- Bi3TeSe3 (space group P21/m): r2SCAN+rVV10 unit cell volume (Z = 2) 451.8 Å³, volume per atom 32.27 Å³
- K2NbTe3O12 (space group R-3m): r2SCAN meta-GGA unit cell volume (hexagonal axes) 817.6 Å³, number of atoms in the cell 54
- Au5Sn4 (space group I4/m): MACE-MPA-0 (machine-learned potential) unit cell volume 449.5 Å³, number of atoms in the cell 18
- Li2Zn2AsP (space group Cm): r2SCAN+D3(BJ)-ATM volume of the unit cell 371.7 Å³, number of atoms in the cell 24
- ZnSiO3 (zinc metasilicate) (space group R3c): HISS volume of the unit cell (hexagonal axes) 246.8 Å³, number of formula units Z 6
- Ta6CN2 (space group P312): PET-OMAD-S (machine-learned potential) unit-cell volume (9 atoms) 119.2 Å³
- Sr7W5O22 (space group P-1): HSE06 hybrid DFT cell volume V (68 atoms) 1081 Å³
- NaLi2B2O4F (space group Ibam): r2SCAN meta-GGA volume of the unit cell 400.0 Å³, number of formula units Z 4, volume per atom 10.00 Å³
- Co2GeSi (space group P21): r2SCAN meta-GGA volume of the unit cell (8 atoms) 90.00 Å³
- Hg2GeF6 (space group C2/m): PBE0 volume of the conventional unit cell (Z = 2) 320.0 Å³
- Ag2Te (silver telluride) (space group P212121): r2SCAN meta-GGA unit-cell volume (12 atoms) 279.5 Å³, volume per atom 23.29 Å³
- K2TiWN4 (space group I-4): r2SCAN+SOC unit-cell volume 277.7 Å³, number of atoms in the cell 16, volume per atom 17.35 Å³